formula, symmetry, theory, remark, result
sinoite (disilicon dinitride oxide), -, r2SCAN+D4, -, unit cell volume (20 atoms) 235.2 Å³
tetragonal Y2Cu3ZnGa4, P-4m2, DFT (r2SCAN), -, unit cell volume 170.3 Å³; number of formula units Z 1
Sr3S2Se, P-3m1, WC, -, unit cell volume (Z = 1) 166.2 Å³; volume per atom 27.70 Å³
V7Ga, F4132, DFT (r2SCAN), -, unit cell volume (Z = 8) 857.0 Å³
orthorhombic calcium iridate (CaIrO3), Pnma, r2SCAN+rVV10, -, unit cell volume (20 atoms) 226.2 Å³
monoclinic YPt2In, P21/m, DFT (r2SCAN), -, unit cell volume 161.5 Å³; number of formula units Z 2
Sc2NiPd, P4/mmm, rMS-RPBEl, -, unit cell volume (Z = 1) 68.25 Å³
tetragonal Zn3SSe2, I-4m2, DFT (r2SCAN), -, unit cell volume 259.6 Å³; number of atoms in the cell 12
tetragonal HfPdCu, I4mm, r2SCAN+rVV10, -, unit cell volume 94.30 Å³; number of atoms in the cell 6
tetragonal GeSiO4, I-4, DFT (r2SCAN), -, unit cell volume 184.0 Å³; number of formula units Z 2
YBiAl2O6, I-42m, MACE-MPA-0 (machine-learned potential), -, unit cell volume 215.5 Å³; number of formula units Z 2
monoclinic PdNi3Si4, Pm, GFN1-xTB (tight binding), doubtful: it relaxed to a cell whose proportions differ from the given one's by over 8%, unit cell volume (Z = 1) 114.8 Å³
trigonal W3Mo5N8, P3m1, MACE-MPA-0 (machine-learned potential), -, unit cell volume 158.9 Å³; number of atoms in the cell 16
tetragonal MnFe2Co3, P4/mmm, DFT (r2SCAN), -, unit cell volume (6 atoms) 69.06 Å³; volume per atom 11.51 Å³
tetragonal NbNiIrAl, I-4m2, DFT (r2SCAN), -, unit cell volume (8 atoms) 114.4 Å³
rhombohedral Ta2VMoO6, R3, DFT (PBEsol), -, "unit cell volume (hexagonal axes, 30 atoms) 321.7 Å³"